Computed values

According to HSE, ZrNbTa2Ge2 in P4mm has a conventional cell volume of 106.9 Å³ and a number of formula units Z of 1.

At the PBE+D4 level, montroydite (mercury monoxide) shows a unit cell volume (Z = 4) of 136.2 Å³.

According to r²SCAN, Os2TiSn in Fm-3m has a cell volume (Z = 4) of 248.8 Å³.

According to r²SCAN+rVV10, C14H16Cl2GaNP2S2 in P-1 has a volume of the unit cell (76 atoms) of 937.1 Å³.

According to r²SCAN, BaSrO2 in R-3m has a unit-cell volume (hexagonal axes) of 229.8 Å³, a number of formula units Z of 3 and a volume per atom of 19.15 Å³.

According to r²SCAN, HfMoN in P3m1 has a cell volume of 41.07 Å³ and a number of formula units Z of 1.

At the rev-vdW-DF2 level, ordered Ge0.5Si0.5C in Amm2 shows a unit cell volume of 468.2 Å³ and a number of atoms in the cell of 32.

According to GGA-PBE, C14 CaMg2 has a cell volume V (12 atoms) of 339.7 Å³.

At the r²SCAN level, SrRuIn4 in Cmcm shows a cell volume V of 588.2 Å³ and a number of formula units Z of 4.

According to r²SCAN+U, Pr4Co3O10 in I4/mmm has a cell volume of 408.0 Å³ and a number of atoms in the cell of 34.

According to r²SCAN, CsTl5Bi2 in Immm has a unit cell volume (16 atoms) of 597.4 Å³.

At the vdW-DF3-opt1 level, HfV6P4 in P-6m2 shows a unit cell volume of 146.3 Å³ and a number of atoms in the cell of 11.